DFT results

Task: estimate the r²SCAN result for ThRu3B2 (P6/mmm).
Answer: electrons per atom (filled shells, Th 6d) 2.5, band centre from the Fermi level (filled shells, Th 6d) -2.87 eV, electrons per atom (filled shells, Th 5f) 0.7, band centre from the Fermi level (filled shells, Th 5f) -1.66 eV, electrons per atom (filled shells, Ru 4d) 7.2 and band centre from the Fermi level (filled shells, Ru 4d) -2.57 eV

Q: What does r2SCAN+rVV10 give for ordered Sn<sub>0.5</sub>Ge<sub>0.5</sub>Se<sub>2</sub> (P-42c)?
A: The electrons per atom (filled shells, Se 4p) is 4.4 and the band centre from the valence band top (filled shells, Se 4p) is -2.23 eV.

Q: What does r²SCAN give for Ta5Al4 (P63/mcm)?
A: The electrons per atom (filled shells, Ta 5d) is 4.1, the band centre from the Fermi level (filled shells, Ta 5d) is -2.21 eV, the electrons per atom (filled shells, Al 3p) is 2.3 and the band centre from the Fermi level (filled shells, Al 3p) is -3.18 eV.

Q: What does r²SCAN give for TiAuIn (P63/mmc)?
A: The electrons per atom (filled shells, Ti 3d) is 2.9, the band centre from the Fermi level (filled shells, Ti 3d) is -1.52 eV, the electrons per atom (filled shells, Au 5d) is 9.5, the band centre from the Fermi level (filled shells, Au 5d) is -5.43 eV, the electrons per atom (filled shells, In 5s) is 1.3 and the band centre from the Fermi level (filled shells, In 5s) is -6.49 eV.

Task: estimate the r²SCAN result for Ca<sub>4</sub>RhN (C2/c).
Answer: electrons per atom (filled shells, Rh 4d) 9.1, band centre from the Fermi level (filled shells, Rh 4d) -1.64 eV, electrons per atom (filled shells, N 2p) 4.9 and band centre from the Fermi level (filled shells, N 2p) -2.26 eV

Q: What does r²SCAN give for Y<sub>8</sub>RhAu<sub>2</sub> (C2/m)?
A: The electrons per atom (filled shells, Y 4d) is 2.1, the band centre from the Fermi level (filled shells, Y 4d) is -1.47 eV, the electrons per atom (filled shells, Rh 4d) is 8.4, the band centre from the Fermi level (filled shells, Rh 4d) is -2.64 eV, the electrons per atom (filled shells, Au 5d) is 9.5 and the band centre from the Fermi level (filled shells, Au 5d) is -5.05 eV.

Q: What does r²SCAN give for Y<sub>8</sub>PtIn<sub>3</sub> (P6<sub>3</sub>mc)?
A: The electrons per atom (filled shells, In 5p) is 2.7 and the band centre from the Fermi level (filled shells, In 5p) is -1.90 eV.

Q: What does r²SCAN give for LiBa<sub>2</sub>Cu<sub>3</sub>Sb<sub>4</sub> (P-4m2)?
A: The electrons per atom (filled shells, Sb 5p) is 4.2 and the band centre from the Fermi level (filled shells, Sb 5p) is -2.48 eV.

Q: What does r2SCAN+rVV10 give for Tl<sub>3</sub>Mg<sub>2</sub>SnCl<sub>9</sub> (P-3m1)?
A: The electrons per atom (filled shells, Cl 3p) is 5.6 and the band centre from the valence band top (filled shells, Cl 3p) is -2.63 eV.

Task: estimate the r²SCAN result for IrPSe (Pbca).
Answer: electrons per atom (filled shells, Ir 5d) 7.9, band centre from the valence band top (filled shells, Ir 5d) -2.91 eV, electrons per atom (filled shells, P 3p) 3.3, band centre from the valence band top (filled shells, P 3p) -4.16 eV, electrons per atom (filled shells, Se 4p) 4.3 and band centre from the valence band top (filled shells, Se 4p) -4.03 eV

Task: estimate the r2SCAN+rVV10 result for C<sub>12</sub>H<sub>10</sub>N<sub>2</sub>O (Pc).
Answer: electrons per atom (filled shells, N 2p) 3.7 and band centre from the valence band top (filled shells, N 2p) -5.03 eV

Q: What does r²SCAN give for TiNbP<sub>2</sub> (P-3m1)?
A: The electrons per atom (filled shells, Ti 3d) is 2.9, the band centre from the Fermi level (filled shells, Ti 3d) is -2.38 eV, the electrons per atom (filled shells, Nb 4d) is 4.3, the band centre from the Fermi level (filled shells, Nb 4d) is -3.05 eV, the electrons per atom (filled shells, P 3p) is 3.7 and the band centre from the Fermi level (filled shells, P 3p) is -3.88 eV.

Q: What does r2SCAN+rVV10 give for ordered Cd<sub>0.5</sub>Zn<sub>0.5</sub>Te (P3m1)?
A: The electrons per atom (filled shells, Cd 4d) is 10, the band centre from the valence band top (filled shells, Cd 4d) is -8.46 eV, the electrons per atom (filled shells, Zn 3d) is 10, the band centre from the valence band top (filled shells, Zn 3d) is -6.98 eV, the electrons per atom (filled shells, Te 5s) is 1.9 and the band centre from the valence band top (filled shells, Te 5s) is -11.09 eV.

Task: estimate the r²SCAN result for SrLa2In2 (P4/mbm).
Answer: electrons per atom (filled shells, La 5d) 2.1, band centre from the Fermi level (filled shells, La 5d) -1.13 eV, electrons per atom (filled shells, La 4f) 0.1, band centre from the Fermi level (filled shells, La 4f) -0.64 eV, electrons per atom (filled shells, In 5s) 1.3 and band centre from the Fermi level (filled shells, In 5s) -5.06 eV

Task: estimate the r2SCAN+rVV10 result for K2CaSn2S4 (C2/m).
Answer: electrons per atom (filled shells, K 3p) 6.0, band centre from the valence band top (filled shells, K 3p) -14.43 eV, electrons per atom (filled shells, Sn 5s) 1.6, band centre from the valence band top (filled shells, Sn 5s) -6.28 eV, electrons per atom (filled shells, Sn 5p) 2.0 and electrons per atom (filled shells, S 3p) 5.0

Task: estimate the r2SCAN+U result for Na<sub>3</sub>MoF<sub>6</sub> (P2<sub>1</sub>/c).
Answer: electrons per atom (filled shells, Mo 4d) 3.9, band centre from the valence band top (filled shells, Mo 4d) -2.41 eV, electrons per atom (filled shells, F 2p) 5.7 and band centre from the valence band top (filled shells, F 2p) -4.14 eV

Task: estimate the r²SCAN result for Ni<sub>4</sub>Rh<sub>4</sub>Zn (I4/mmm).
Answer: electrons per atom (filled shells, Ni 3d) 8.8, band centre from the Fermi level (filled shells, Ni 3d) -2.13 eV, electrons per atom (filled shells, Rh 4d) 8.3, band centre from the Fermi level (filled shells, Rh 4d) -3.02 eV, electrons per atom (filled shells, Zn 3d) 10 and band centre from the Fermi level (filled shells, Zn 3d) -7.36 eV

Task: estimate the r²SCAN result for YPtGe (Pnma).
Answer: electrons per atom (filled shells, Y 4d) 2.0, band centre from the Fermi level (filled shells, Y 4d) -2.85 eV, electrons per atom (filled shells, Pt 5d) 8.9, band centre from the Fermi level (filled shells, Pt 5d) -3.74 eV, electrons per atom (filled shells, Ge 4s) 1.4 and band centre from the Fermi level (filled shells, Ge 4s) -9.14 eV

Q: What does r2SCAN+rVV10 give for Ca3Pd2Bi3 (Cmcm)?
A: The electrons per atom (filled shells, Pd 4d) is 9.5, the band centre from the Fermi level (filled shells, Pd 4d) is -2.97 eV, the electrons per atom (filled shells, Bi 6s) is 1.8, the band centre from the Fermi level (filled shells, Bi 6s) is -11.19 eV, the electrons per atom (filled shells, Bi 6p) is 4.1 and the band centre from the Fermi level (filled shells, Bi 6p) is -2.75 eV.

Q: What does r²SCAN give for Sc4NiIrCu2 (R-3m)?
A: The electrons per atom (filled shells, Sc 3d) is 1.9, the band centre from the Fermi level (filled shells, Sc 3d) is -2.24 eV, the electrons per atom (filled shells, Ni 3d) is 8.9, the band centre from the Fermi level (filled shells, Ni 3d) is -1.97 eV, the electrons per atom (filled shells, Ir 5d) is 8.1 and the band centre from the Fermi level (filled shells, Ir 5d) is -2.97 eV.

Task: estimate the r²SCAN result for ZrTi<sub>4</sub>Ru (C2/m).
Answer: electrons per atom (filled shells, Zr 4d) 3.2, band centre from the Fermi level (filled shells, Zr 4d) -1.87 eV, electrons per atom (filled shells, Ti 3d) 2.9, band centre from the Fermi level (filled shells, Ti 3d) -1.46 eV, electrons per atom (filled shells, Ru 4d) 7.4 and band centre from the Fermi level (filled shells, Ru 4d) -2.82 eV

Task: estimate the r²SCAN result for Ca<sub>7</sub>Tl<sub>3</sub>N<sub>2</sub> (Cmmm).
Answer: electrons per atom (filled shells, Tl 6s) 1.6, band centre from the Fermi level (filled shells, Tl 6s) -6.37 eV, electrons per atom (filled shells, Tl 6p) 3.0, band centre from the Fermi level (filled shells, Tl 6p) -1.01 eV, electrons per atom (filled shells, N 2p) 4.9 and band centre from the Fermi level (filled shells, N 2p) -1.94 eV

Task: estimate the r²SCAN result for CaInAl (P-6m2).
Answer: electrons per atom (filled shells, In 5s) 1.2, band centre from the Fermi level (filled shells, In 5s) -6.29 eV, electrons per atom (filled shells, In 5p) 2.6, band centre from the Fermi level (filled shells, In 5p) -2.65 eV, electrons per atom (filled shells, Al 3p) 2.5 and band centre from the Fermi level (filled shells, Al 3p) -2.60 eV

Q: What does r²SCAN give for Sr<sub>2</sub>Ir<sub>5</sub>Ga<sub>4</sub> (Fmmm)?
A: The electrons per atom (filled shells, Ir 5d) is 8.2, the band centre from the Fermi level (filled shells, Ir 5d) is -2.31 eV, the electrons per atom (filled shells, Ga 4s) is 1.2, the band centre from the Fermi level (filled shells, Ga 4s) is -6.97 eV, the electrons per atom (filled shells, Ga 4p) is 2.2 and the band centre from the Fermi level (filled shells, Ga 4p) is -3.34 eV.